Calculated properties

1. Sm3NaSiS7 (P63): DFT-HSE06 conventional cell volume 509.3 Å³, number of atoms in the cell 24
2. Ta3NiAl2N (Fd-3m): DFT-r2SCAN conventional cell volume 1520 Å³, number of formula units Z 16
3. YAg (Pm-3m): DFT-PBEsol conventional cell volume (Z = 1) 45.93 Å³, volume per atom 22.97 Å³
4. V3Sn3C4Ge2 (Pmm2): SevenNet-0 (machine-learned potential) conventional cell volume (Z = 1) 202.3 Å³, volume per atom 16.85 Å³